[LDA] Cs2BiSbO4 [C2]: unit-cell volume = 359.1 Å³, number of formula units Z = 2, volume per atom = 22.44 Å³
[PBEsol] Ag3BiSe4 [C2/m]: unit cell volume (16 atoms) = 355.2 Å³, volume per atom = 22.20 Å³
[r2SCAN] chalcopyrite CdGeAs2: cell volume V (Z = 4) = 404.9 Å³, volume per atom = 25.30 Å³
[LDA] NiAs-type PtSn: unit cell volume (Z = 2) = 78.21 Å³
[PBEsol] tetragonal ZrNbN2 [P4/mmm]: volume of the unit cell = 44.52 Å³, number of atoms in the cell = 4
[mBEEF] antifluorite Ca2Sn: volume of the unit cell = 439.4 Å³, number of formula units Z = 4
[r2SCAN+rVV10] hexagonal Y4AlN3 [P63/mmc]: unit cell volume (Z = 2) = 277.6 Å³
[PET-OMat-S (machine-learned potential)] rhombohedral NbRuCoAl9 [R3]: cell volume (hexagonal axes, Z = 3) = 544.8 Å³, volume per atom = 15.13 Å³
[PBEsol] trigonal Al2NP [P3m1]: unit-cell volume = 179.4 Å³, number of atoms in the cell = 12
[WC] rhombohedral SrLa2PbO6 [R-3]: unit cell volume (hexagonal axes, Z = 3) = 505.8 Å³
[HSE12s] Ca4Sc6O13 [I-43m]: unit cell volume = 819.2 Å³, number of formula units Z = 2
[LDA] tetragonal NbMo [I41/amd]: unit cell volume (16 atoms) = 255.4 Å³